orthorhombic La2RhPtGa6 (space group Amm2, No. 38) was studied in r2SCAN, where its conventional cell volume equals 398.7 Å³, its number of atoms in the cell equals 20 and its volume per atom equals 19.94 Å³. orthorhombic TaNb2VN4 (space group Pmm2, No. 25) was studied in PET-OMAD-S+D3(BJ) (machine-learned potential), where its unit cell volume (Z = 1) equals 79.21 Å³.